CaMgOS (Pca21) by r2SCAN -> c-axis hole effective mass 0.70 mₑ, hole effective mass along the a axis 0.77 mₑ, mh* along b 42 mₑ
C8H14O6 (P21) by r2SCAN+rVV10 -> mh* along b 3.1 mₑ, hole mass mh at 4 degrees from [101] 3.9 mₑ, effective hole mass along a direction 22° from the a axis 20 mₑ
ISbZn (Cmcm, orthorhombic) by r2SCAN+rVV10 -> hole effective mass along the a axis 0.12 mₑ, mh* along b 1.1 mₑ, c-axis hole effective mass 1.6 mₑ
LiSiON (Pca21) by r2SCAN -> c-axis hole effective mass 1.9 mₑ, mh* along b 3.1 mₑ, hole effective mass along the a axis 4.8 mₑ
BaDy2NiO5 (Immm, orthorhombic) by r2SCAN+U -> hole effective mass along the a axis 0.70 mₑ, c-axis hole effective mass 3.0 mₑ, mh* along b 8.2 mₑ
Ba2F8RbV (P2/m, monoclinic) by r2SCAN+U -> hole effective mass at 3° from the normal to the ab plane 46 mₑ
NiO10Se2V2 (P-1, triclinic) by r2SCAN+U -> mh* (12° from b) 1.1 mₑ, hole mass mh at 12 degrees from [10−1] 2.2 mₑ, hole mass mh at 17 degrees from [101] 6.1 mₑ
EuFrMo2O8 (P-3m1, trigonal) by r2SCAN+U -> ab-plane hole mass 16 mₑ
Cs2GaMnS4 (Fddd, orthorhombic) by r2SCAN+rVV10 -> mh* along b 1.8 mₑ, hole effective mass along the a axis 7.1 mₑ
GeI6Np (C2/m, monoclinic) by r2SCAN+rVV10 -> hole mass mh at 6 degrees from [101] 0.38 mₑ, hole mass mh at 6 degrees from [10−1] 2.0 mₑ, mh* along b 2.6 mₑ
Bi2Sn2Se5 (P-3m1) by r2SCAN+rVV10 -> ab-plane hole mass 0.40 mₑ, c-axis hole effective mass 0.36 mₑ
F6GeK2Mn (R-3, rhombohedral) by r2SCAN+U -> ab-plane hole mass 1.5 mₑ, c-axis hole effective mass 11 mₑ
NaP5 (Pnma, orthorhombic) by r2SCAN -> hole effective mass along the a axis 0.55 mₑ, mh* along b 0.66 mₑ, c-axis hole effective mass 0.79 mₑ
ZrSeSBr2 (P-1) by r2SCAN+rVV10 -> hole mass mh at 22 degrees from [01−1] 0.87 mₑ, hole mass mh at 10 degrees from [110] 1.9 mₑ, hole mass mh at 19 degrees from [1−1−1] 6.5 mₑ
Ba3Yb2MoO9 (P-3m1) by r2SCAN -> ab-plane hole mass 8.0 mₑ, c-axis hole effective mass 19 mₑ
EuGa2O12Se4 (P2/m, monoclinic) by r2SCAN -> hole effective mass along the a axis 23 mₑ, hole effective mass perpendicular to the ab plane 49 mₑ
CoMn5O24P6 (P1, triclinic) by r2SCAN+U -> hole effective mass at 16° from the normal to the ab plane 2.1 mₑ, hole mass mh at 6 degrees from [111] 4.6 mₑ, hole mass mh at 6 degrees from [1−10] 30 mₑ
NaZnZr2F11 (C2/m) by r2SCAN -> mh* along b 1.2 mₑ, c-axis hole effective mass 27 mₑ
Zn2GaO2N (Cmc21) by r2SCAN -> mh* along b 1.4 mₑ, c-axis hole effective mass 2.0 mₑ, hole effective mass along the a axis 2.7 mₑ
Cs2Rb3NaCl6 (C2/m) by r2SCAN+rVV10 -> mh* along b 9.6 mₑ, hole mass mh at 3 degrees from [101] 10 mₑ, hole mass mh at 2 degrees from [10−1] 16 mₑ
Mn2(SO3)(OH)2 (Pnma) by r2SCAN+U -> c-axis hole effective mass 6.8 mₑ, hole effective mass along the a axis 14 mₑ, mh* along b 39 mₑ
IrSbSe (P21/c, monoclinic) by r2SCAN -> hole mass mh at 15 degrees from [101] 0.25 mₑ, hole mass mh at 15 degrees from [10−1] 0.36 mₑ, mh* along b 0.74 mₑ
CsPtRbS2 (Imm2, orthorhombic) by r2SCAN+rVV10 -> hole effective mass along the a axis 0.82 mₑ, mh* along b 1.1 mₑ, c-axis hole effective mass 2.9 mₑ
ClO8S2V (C2/m, monoclinic) by r2SCAN+rVV10 -> mh* along b 2.4 mₑ
Br6CsSbSr (P312, trigonal) by r2SCAN+rVV10 -> ab-plane hole mass 17 mₑ, c-axis hole effective mass 13 mₑ
C14H12N2O4SZn (P-1) by r2SCAN+rVV10 -> hole effective mass along the a axis 3.8 mₑ
Cl6CrNa2 (P21/c, monoclinic) by r2SCAN+U -> hole effective mass at 16° from the normal to the ab plane 3.6 mₑ, mh* along b 7.1 mₑ, effective hole mass along a direction 16° from the a axis 20 mₑ
Tl2ZrSe3 (P21/m) by r2SCAN+rVV10 -> effective hole mass along a direction 24° from the a axis 0.15 mₑ, mh* along b 0.68 mₑ, hole mass mh at 9 degrees from [101] 0.97 mₑ
C9H18AgClN6S3 (R3c, rhombohedral) by r2SCAN+rVV10 -> c-axis hole effective mass 0.53 mₑ
C8H14N4O4S2Zn (C2/c) by r2SCAN+rVV10 -> mh* along b 3.8 mₑ, mh* (4° from c) 6.6 mₑ, hole mass 4° off the bc-plane normal 15 mₑ
NaLiY2F8 (Cmcm) by r2SCAN -> hole effective mass along the a axis 4.3 mₑ, mh* along b 7.1 mₑ, c-axis hole effective mass 12 mₑ
F5YZn (C2/c, monoclinic) by r2SCAN -> mh* normal to the bc plane 0.88 mₑ, c-axis hole effective mass 1.6 mₑ